Calculated properties

Q: What does r2SCAN+rVV10 give for BSc3Se6 (#12)?
A: The unit cell volume is 931.6 Å³, the number of atoms in the cell is 40 and the volume per atom is 23.29 Å³.

Q: What does HSE06 give for GaPdY2 (#38)?
A: The unit cell volume is 186.0 Å³ and the number of formula units Z is 2.

Task: estimate the r²SCAN result for In5PdTi4 (#123).
Answer: unit cell volume (10 atoms) 188.5 Å³

Task: estimate the PET-OMat-S (machine-learned potential) result for Co3GeSi2Ti3 (#174).
Answer: unit cell volume (Z = 1) 119.0 Å³

Q: What does HSE06 give for BaHgP2Sr (#36)?
A: The unit cell volume is 568.5 Å³ and the number of formula units Z is 4.

Q: What does PBEsol give for lanthanum yttriate (LaYO3) (#187)?
A: The unit cell volume (Z = 1) is 101.1 Å³.

Q: What does GFN1-xTB (tight binding) give for Pb3SeSnTe3 (#123)?
A: The unit cell volume is 223.3 Å³, the number of atoms in the cell is 8 and the volume per atom is 27.91 Å³.

Task: estimate the r²SCAN result for S4Se4Sn3W (#160).
Answer: unit cell volume (hexagonal axes) 907.1 Å³ and number of atoms in the cell 36

Task: estimate the PBEsol result for Cs2F3H3Pt (#42).
Answer: unit cell volume 678.2 Å³, number of atoms in the cell 36 and volume per atom 18.84 Å³

Task: estimate the r²SCAN result for CCa2O6Si (#155).
Answer: unit cell volume (hexagonal axes, Z = 3) 394.7 Å³ and volume per atom 13.16 Å³

Task: estimate the PBEsol result for hcp metallic silver.
Answer: unit cell volume (2 atoms) 33.37 Å³

Q: What does r²SCAN give for Al2CsN3Sc8Te2 (#123)?
A: The unit cell volume is 342.6 Å³ and the number of atoms in the cell is 16.

Q: What does SevenNet-0 (machine-learned potential) give for Hf2MgO5 (#63)?
A: The unit cell volume is 432.1 Å³, the number of formula units Z is 4 and the volume per atom is 13.50 Å³.

Q: What does revPBE give for Ge2Ni3SiTi3 (#189)?
A: The unit cell volume (9 atoms) is 125.6 Å³.

Q: What does LDA give for Au2CoNb (#123) (remark: doubtful)?
A: The unit cell volume (Z = 1) is 60.66 Å³.

Q: What does HSE06 give for gadolinium titanium niobate (GdTiNbO6) (#14)?
A: The unit cell volume (36 atoms) is 470.9 Å³.